Tl₂GaCrF₆ [Pmmn, #59] / r2SCAN+U / shortest Cr–F distance: 1.89 Å / shortest Ga–F distance: 2.07 Å / shortest Tl–F distance: 2.66 Å
Ba₅Ru₂O₉Br₂ [P6₃/mmc, #194] / r2SCAN / shortest Ru–O distance: 1.87 Å / shortest Ba–O distance: 2.55 Å / shortest Ba–Br distance: 3.29 Å
Ag₂InAl₂ [P4/mbm, #127] / r2SCAN / shortest Ag–Al distance: 2.76 Å / In–In nearest-neighbor distance: 2.81 Å
CoFeTa₄O₁₂ [Cmmm, #65] / r2SCAN+U / shortest Ta–O distance: 1.97 Å / shortest Fe–O distance: 2.09 Å / shortest Co–O distance: 2.10 Å